We ran r2SCAN+U on Sr2CrUO6 in P21/c and found that its electron effective mass m* is 2.10 m0.